First-principles data

Calculations on CoCaPN (P4/nmm) with r²SCAN yield a cell volume V of 105.2 Å³ and a number of atoms in the cell of 8.

Calculations on Cu10Pt13Na10Cs2 (C2/m) with r²SCAN yield a cell volume V (70 atoms) of 1332 Å³.

With r²SCAN, we obtain for IrMo7 (I4/mmm) a cell volume V of 247.6 Å³, a number of formula units Z of 2 and a volume per atom of 15.47 Å³.

Calculations on BiNa2H (I4mm) with PET-OMAD-S (machine-learned potential) yield a cell volume V of 214.4 Å³ and a number of formula units Z of 2.

With PET-MAD-S 1.6 (machine-learned potential), we obtain for GaInBSb3 (Cm) a cell volume V (12 atoms) of 317.4 Å³.

Calculations on Zn2MgO3 (I-4m2) with rigid-ion Morse (force field) yield a cell volume V (Z = 2) of 141.7 Å³.

With rev-vdW-DF2, we obtain for Ti2Cl (P-3m1) a cell volume V of 110.9 Å³, a number of formula units Z of 2 and a volume per atom of 18.48 Å³.

With rVV10, we obtain for CrB-type NbB (Cmcm) a cell volume V of 92.96 Å³ and a number of formula units Z of 4.